compound  symmetry  system  functional  density of states within about 0.2 eV of the Fermi level [states/eV per atom]
NbWGe2Si2  C2/m  under 2.5 GPa  SCAN+rVV10  0.246